## Co2IrSi6 (P-3m1)
PBEsol results
cell volume V: 120.4 Å³
number of atoms in the cell: 9
volume per atom: 13.38 Å³

## Co2NiAl3 (C2/m)
r2SCAN+rVV10 results
unit cell volume: 140.8 Å³
number of formula units Z: 2

## LiHg2InS4 (Pmn21)
PBEsol results
volume of the unit cell (Z = 2): 381.4 Å³

## rhombohedral CuSc7O12 (R-3)
r2SCAN results
unit-cell volume (hexagonal axes): 699.6 Å³
number of formula units Z: 3
volume per atom: 11.66 Å³

## SnSiGe2 (P-4m2)
GFN1-xTB (tight binding) results
unit cell volume (4 atoms): 101.0 Å³
volume per atom: 25.24 Å³

## tetragonal HfZrTiSiO8 (I-4)
MACE-MPA-0+D3(BJ) (machine-learned potential) results
cell volume V (Z = 2): 249.8 Å³

## monoclinic MgCuF4 (P21/c)
WC results
conventional cell volume (12 atoms): 135.6 Å³

## trigonal CdMgTe2 (P3m1)
PBE results
cell volume V: 141.5 Å³
number of formula units Z: 1
volume per atom: 35.37 Å³

## rhombohedral Rb4CdP2 (R-3m)
PET-OMat-S (machine-learned potential) results
unit cell volume (hexagonal axes): 873.5 Å³
number of atoms in the cell: 21
volume per atom: 41.60 Å³

## rhombohedral Co3PtSi4 (R3)
PBEsol results
unit cell volume (hexagonal axes, 24 atoms): 275.3 Å³

## orthorhombic CdTe (Pmmn)
r2SCAN results
unit cell volume (12 atoms): 458.4 Å³
volume per atom: 38.20 Å³

## PbCdS2 (P-6m2)
r2SCAN+rVV10 results
cell volume: 249.9 Å³
number of atoms in the cell: 8

## orthorhombic Cu2ZnGaTe4 (Ama2)
r2SCAN results
unit cell volume (Z = 4): 863.5 Å³

## Ba2IrPdIn4 (Amm2)
r2SCAN results
unit cell volume (Z = 2): 428.4 Å³
volume per atom: 26.77 Å³

## tetragonal Cs2CaH4 (I4/mmm)
r2SCAN results
unit cell volume: 328.4 Å³
number of formula units Z: 2

## tetragonal Hf2IrRhAs2 (P-4m2)
PET-OMat-S+D3(BJ) (machine-learned potential) results
conventional cell volume (Z = 1): 110.4 Å³

## rhombohedral SbInS3 (R3c)
HSE06 results
unit-cell volume (hexagonal axes): 766.1 Å³
number of atoms in the cell: 30
volume per atom: 25.54 Å³

## tetragonal CsTaSb2 (I4/mcm)
r2SCAN+rVV10 results
cell volume (16 atoms): 610.9 Å³
volume per atom: 38.18 Å³

## triclinic TlClBr2 (P1)
HSE06+D3(BJ) results
unit cell volume: 240.1 Å³
number of formula units Z: 2

## tetragonal NiGaSi (I4/mmm)
r2SCAN results
unit-cell volume: 164.9 Å³
number of formula units Z: 4
volume per atom: 13.74 Å³

## PbInFeF6 (P3m1)
SevenNet-0 (machine-learned potential) results
volume of the conventional unit cell: 150.2 Å³
number of atoms in the cell: 9

## trigonal ZrSnS4 (P3m1)
rev-vdW-DF2 results
cell volume V: 274.7 Å³
number of formula units Z: 2

## tetragonal SmAgS2 (I41md)
r2SCAN results
cell volume V: 368.8 Å³
number of atoms in the cell: 16
volume per atom: 23.05 Å³

## orthorhombic Mo2N3 (Cmcm)
PBEsol results
unit cell volume (20 atoms): 212.8 Å³

## MgLu2HfO6 (R-3)
HSE06 results
unit-cell volume (hexagonal axes): 378.4 Å³
number of atoms in the cell: 30
volume per atom: 12.61 Å³

## Ba2Mg(BO3)2 (R-3m)
r2SCAN+rVV10 results
volume of the unit cell (hexagonal axes, Z = 3): 404.6 Å³
volume per atom: 12.26 Å³

## orthorhombic CaB2H8 (Pmna)
r2SCAN results
cell volume (22 atoms): 175.8 Å³
volume per atom: 7.990 Å³

## SnSi2GeO8 (C2)
r2SCAN results
unit cell volume: 362.6 Å³
number of atoms in the cell: 24
volume per atom: 15.11 Å³

## tetragonal perovskite PbTiO3
PET-OMAD-S (machine-learned potential) results
volume of the unit cell (Z = 1): 63.20 Å³

## orthorhombic LiMn2InO4 (Cmmm)
r2SCAN+U results
unit cell volume (Z = 2): 175.8 Å³
volume per atom: 10.99 Å³

## hexagonal BaAlBO3F2 (P-62c)
PBEsol results
cell volume (Z = 2): 191.1 Å³
volume per atom: 11.94 Å³

## hexagonal Mg2Y (P6/mmm)
OFR2 results
conventional cell volume (Z = 1): 76.43 Å³
volume per atom: 25.48 Å³